Calculations on orthorhombic CoCrO4 (cobalt chromate) (space group Cmcm) with r²SCAN+U yield a net spin moment of 0.00 μB per atom. With r2SCAN meta-GGA, we obtain for tetragonal Sc4Mg3Zr (space group P4/mmm) an interband part of Im ε(ω) at a photon energy of 0.5 eV of 67, an interband part of Im ε(ω) at a photon energy of 0.75 eV of 47, an interband part of Im ε(ω) at a photon energy of 1 eV of 37, an interband part of Im ε(ω) at a photon energy of 1.25 eV of 25, an interband part of Im ε(ω) at a photon energy of 1.5 eV of 20 and an interband part of Im ε(ω) at a photon energy of 2 eV of 14. With PBEsol with spin–orbit coupling, we obtain for tetragonal CaIr2Si2 (space group I4/mmm) an a-axis resistivity at 300 K of 14 uOhm cm and an electrical resistivity along the c axis at 300 K of 10 uOhm cm. Calculations on MnNiZn2 (space group I4/mmm) with r2SCAN meta-GGA yield a plasma frequency of 6.18 eV, a √⟨v_F²⟩ of 6.32 ×10⁵ m/s, a bulk resistivity × electron mean free path of 10.1 ×10⁻¹⁶ Ω m², a minimum plasma frequency of 5.74 eV, a maximum plasma frequency of 6.98 eV and a ρ × λ (best axis) of 9.06 ×10⁻¹⁶ Ω m². Calculations on monoclinic K2Cr2TiSe6 (space group C2/m) with r²SCAN+rVV10 yield a conduction-band effective mass of 2.20 m0. Calculations on the (11-20) surface of hexagonal Ga2S3 (space group P61) (ending in Ga5S9 over Ga, from the bulk band edges) with HSE06 hybrid DFT yield a surface ionisation energy of 7.01 eV. Calculations on orthorhombic Mg3ZnO4 (space group Pmmm) with HSE06+BSE yield an index of refraction n at a wavelength of 589 nm accounting for electron-hole attraction of 1.915. Calculations on U4PS3 (space group R-3m) with r2SCAN meta-GGA yield a D(E_F) with spin-orbit interaction of 0.73 per eV per atom. With r2SCAN meta-GGA, we obtain for orthorhombic Y2Co2IrB6 (space group Cmmm) an interband part of Im ε(ω) at a photon energy of 3 eV of 13 and an interband part of Im ε(ω) at a photon energy of 5 eV of 6.6. Calculations on rhombohedral PbB2HfO6 (space group R-3) with MACE-MPA-0 (machine-learned potential) yield a bulk modulus K of 105 GPa. Calculations on tetragonal AlInP2(100) [zincblende (110)] on a cubic LaP(100) substrate with r²SCAN+rVV10 yield a work of separation of 0.784 J m-2, a smallest cross-interface atomic separation of 2.70 Å and a dipole-induced potential shift at the interface of 1.20 eV. Calculations on monoclinic Sr7Ga16PoTe16Se16 (space group P2) with HSEsol yield a mass per unit volume of 5.28 g/cm³ and an energy relative to competing phases of 30 meV/atom. Calculations on tetragonal Sc3Au2Zn (space group P4/mmm) with HSE06 hybrid DFT yield a lowest Γ-point phonon frequency excluding acoustic modes (imaginary reported as negative) of 57.01 cm⁻¹. Calculations on orthorhombic Hf2SnF11 (space group Ibam) with r²SCAN shifted to the HSE06 gap yield a theoretical optical absorption onset relative to E_g of 0.05 eV, a direct optical absorption onset E_onset at 10 μm⁻¹ of 1.63 eV, a direct-transition absorption coefficient α(589 nm) of 0.00 per μm and a limiting efficiency of a 0.5-micrometre-thick solar cell based on the direct absorption spectrum of 11.3 %. Calculations on cubic Ca(111) on a trigonal CaZn2P2(0001) substrate with r²SCAN+rVV10 (remark: this method failed a lab check: work of separation) yield a work of separation of 1.70 J m-2. Calculations on orthorhombic MnP4O12 (space group Pbcn) with r²SCAN+U yield a net spin moment of 0.18 μB per atom. With r2SCAN meta-GGA, we obtain for monoclinic Ba2GdCu5S6 (space group C2/m) an energy offset ΔE to the next same-spin valence band of 0.07 eV. With r²SCAN+rVV10, we obtain for orthorhombic BiSb3 (space group Pmm2) an interband part of Im ε(ω) at a photon energy of 0.5 eV of 126, an interband part of Im ε(ω) at a photon energy of 0.75 eV of 83, an interband part of Im ε(ω) at a photon energy of 1 eV of 73, an interband part of Im ε(ω) at a photon energy of 1.25 eV of 55, an interband part of Im ε(ω) at a photon energy of 1.5 eV of 48 and an interband part of Im ε(ω) at a photon energy of 2 eV of 46. Calculations on monoclinic Sr2Zn3(PO4)2(TeO3)2(103) surface (space group P2_1/c) with r2SCAN meta-GGA yield a specific surface energy of 0.83 J m-2. With r2SCAN meta-GGA, we obtain for orthorhombic ZrAsTe (space group Immm) a bulk modulus K of 69 GPa. With r2SCAN meta-GGA, we obtain for tetragonal Nb3B2 (space group P4/mbm) an average volume per atom of 12.7 Å^3/atom. Calculations on the cubic PbS(100)/tetragonal ZnSnAs2(100) interface with r²SCAN+rVV10 with HSE06 band edges yield a hole barrier from PbS into ZnSnAs2 of -0.302 eV and an electron barrier from ZnSnAs2 into PbS of -0.502 eV. With r2SCAN meta-GGA, we obtain for hexagonal Sc6AlTe2 (space group P-62m) a bulk modulus K of 72 GPa. Calculations on HfTi2B6 (space group P6/mmm) (on the lattice of HfZr2B6) with optB86b-vdW yield a theoretical band gap of 0.00 eV. Calculations on tetragonal WBO4 (space group I4_1/amd) with r2SCAN meta-GGA yield a maximum on-site magnetic moment of 0.43 Bohr magnetons, a saturation magnetisation μ_0M_s of 0.00 T and an energy by which FM order is favored over the best competing order of -84 meV per magnetic atom. Calculations on hexagonal Au2HfAl (space group P6_3/mmc) with r2SCAN meta-GGA yield a η_Q(Hf) of 0.00, an Al-site V_zz of 1.87 ×10²¹ V/m² and a η_Q(Al) of 0.00. With GGA-PBEsol, we obtain for tetragonal Fr2NaH3 (space group I4/mmm) a lowest Γ-point phonon frequency excluding acoustic modes (imaginary reported as negative) of -295.4 cm⁻¹, a mean clamped-ion dielectric constant of 3.934, a mean long-wavelength refractive index of 1.984 and a Δn (n_e − n_o) of 0.013. With r²SCAN+rVV10 with HSE06 band edges, we obtain for Mn on the Ta site in monoclinic Ta2PdS6 (space group C2/m) (remark: further charges may be stable) a number of unpaired electrons per defect of charge 0 of 2. Calculations on hexagonal BaAgSb (space group P6_3/mmc) with HSE06 hybrid DFT yield a theoretical band gap of 0.50 eV. With r²SCAN with spin–orbit coupling, we obtain for tetragonal Ag2MgO4 (space group I4_1/a) (remark: The undoped crystal's own electrons and holes change the coefficient by 10 μV/K or more up to 10¹⁸ per cm³ at 900 K, and the second set's often at heavier doping and lower temperature too. Those values hang on the gap, and on giving electrons and holes the same relaxation time. r2SCAN usually makes a gap too narrow; The holes are so heavy that they may hop rather than move in bands, which the calculation assumes) a S_a (undoped, 900 K) of -447 μV/K and an intrinsic Seebeck coefficient along the c axis at 900 K of -708 μV/K. Calculations on triclinic Ag2PbCuBr6 (space group P1) with r²SCAN+U+rVV10 yield a magnitude of the Cu spin magnetic moment with spin-orbit coupling of 0.33 Bohr magnetons and a total spin moment M_spin with spin–orbit coupling (SOC) of 0.91 μB per formula unit. With r2SCAN meta-GGA, we obtain for orthorhombic TiTa2O6(O2) (space group F222) an average volume per atom of 12.0 Å^3/atom.